DFT-r2SCAN gives Ru a unit cell volume (2 atoms) of 27.10 Å³. DFT-r2SCAN predicts that AlPtTa<sub>2</sub> in P4mm has a unit cell volume (4 atoms) of 65.04 Å³. DFT-PBEsol predicts that AlCu<sub>2</sub>Ni in I4/mmm has a unit cell volume of 92.56 Å³, a number of atoms in the cell of 8 and a volume per atom of 11.57 Å³. DFT-r2SCAN predicts that LuCsO<sub>2</sub> in R3m has a unit cell volume (hexagonal axes) of 212.9 Å³, a number of atoms in the cell of 12 and a volume per atom of 17.74 Å³. DFT-r2SCAN predicts that bcc Fe in Im-3m has a unit cell volume (2 atoms) of 23.45 Å³. DFT-r2SCAN gives Cu<sub>5</sub>Pt<sub>2</sub>Ir<sub>8</sub>Zr<sub>5</sub> in P4/m a unit cell volume of 302.8 Å³ and a number of formula units Z of 1. DFT-r2SCAN predicts that W<sub>5</sub>V<sub>7</sub>Hf<sub>7</sub>RhO<sub>48</sub> in P1 has a unit cell volume (Z = 1) of 1176 Å³. DFT-r2SCAN predicts that Y₂MnIr₃ in P6₃/mmc, #194 has a unit cell volume (Z = 2) of 213.5 Å³ and a volume per atom of 17.79 Å³. rev-vdW-DF2 predicts that SnSTe in R-3m has a unit cell volume (hexagonal axes, Z = 6) of 480.7 Å³. DFT-PBEsol predicts that FrCsPtH2 in I4mm has a unit cell volume (Z = 2) of 254.2 Å³. DFT-PBEsol predicts that Hg<sub>4</sub>PbSSe<sub>4</sub> in R3m has a unit cell volume (hexagonal axes, 30 atoms) of 700.7 Å³ and a volume per atom of 23.36 Å³. MACE-MPA-0 (machine-learned potential) gives In<sub>3</sub>LiP<sub>2</sub>Se<sub>2</sub> in P-4m2 a unit cell volume (Z = 1) of 214.1 Å³ and a volume per atom of 26.76 Å³. DFT-PBEsol predicts that CrB-type TaB has a unit cell volume of 88.80 Å³, a number of atoms in the cell of 8 and a volume per atom of 11.10 Å³. DFT-r2SCAN predicts that NiAs-type ZrTe in P63/mmc has a unit cell volume (4 atoms) of 96.52 Å³ and a volume per atom of 24.13 Å³. r²SCANh predicts that CdMg<sub>23</sub>N<sub>16</sub> in P1 has a unit cell volume of 491.6 Å³ and a number of formula units Z of 1. DFT-r2SCAN gives Pd7PtCu4 in P-1 a unit cell volume (12 atoms) of 167.2 Å³. DFT-r2SCAN gives K<sub>2</sub>MoO<sub>9</sub>P<sub>2</sub> in C2/c a unit cell volume (Z = 8) of 1690 Å³ and a volume per atom of 15.09 Å³. DFT-r2SCAN gives Ni<sub>4</sub>Si<sub>3</sub>B in Pm a unit cell volume of 87.84 Å³ and a number of atoms in the cell of 8. GFN1-xTB (tight binding) gives AlGa<sub>2</sub>P<sub>3</sub> in I-4m2 a unit cell volume of 265.3 Å³ and a number of atoms in the cell of 12. SevenNet-l3i5 (machine-learned potential) predicts that Cs₂ZnCl₃F₂ in Amm2, #38 has a unit cell volume (16 atoms) of 469.6 Å³. HSE12s gives MnBa<sub>2</sub>TeO<sub>6</sub> in Fm-3m (remark: not the ground state) a unit cell volume of 548.8 Å³, a number of atoms in the cell of 40 and a volume per atom of 13.72 Å³. DFT-HSE06 predicts that AlLaOTe<sub>2</sub> in Pca2<sub>1</sub> has a unit cell volume (20 atoms) of 506.0 Å³ and a volume per atom of 25.30 Å³. PBE+D2 predicts that antifluorite Li<sub>2</sub>Se in Fm-3m has a unit cell volume (Z = 4) of 214.9 Å³ and a volume per atom of 17.91 Å³. DFT-r2SCAN predicts that Al<sub>2</sub>CuLi<sub>2</sub> in R-3m has a unit cell volume (hexagonal axes, 15 atoms) of 205.3 Å³.